Calculated properties

dizirconium carbide (Zr2C) in No. 164 by MACE-MPA-0 (machine-learned potential) => unit-cell volume (Z = 1) 51.82 Å³
magnesium hexafluorozirconate (MgZrF6) in No. 225 by LDA => unit-cell volume 483.9 Å³, number of atoms in the cell 32
tantalum digermanide (TaGe2) in No. 62 by r2SCAN => unit-cell volume (Z = 4) 202.1 Å³
MgHgO2 in No. 166 by HSE06 => unit-cell volume (hexagonal axes) 161.0 Å³, number of formula units Z 3